formula & space group & method & powder d [pm/V] & largest d with pump and harmonic polarised alike [pm/V] & Miller ratio [pm/V] \\
\hline
CdMgTe2 & Amm2 & DFT-r2SCAN & 16.2 & 22.8 & 0.135 \\